Task: estimate the r²SCAN result for monoclinic LiInMo2O8 (P21/c, No. 14).
Answer: In quadrupolar coupling magnitude 50.9 MHz and highest-frequency In NQR line 7.83 MHz